First-principles data

Q: What does DFT (PBE) give for MnPtS₂ (space group C2/m)?
A: The volume of the conventional unit cell (Z = 2) is 145.5 Å³.

Task: estimate the HSE06 hybrid DFT result for wurtzite-derived Zn₃WN₄.
Answer: unit-cell volume 196.6 Å³ and number of atoms in the cell 16

Task: estimate the r2SCAN meta-GGA result for NiAu3 (space group P4/mmm).
Answer: unit cell volume 62.91 Å³ and number of formula units Z 1

Task: estimate the HSE06+D3 result for BiSbS₃ (space group C2/m).
Answer: volume of the unit cell 523.9 Å³, number of formula units Z 4 and volume per atom 26.20 Å³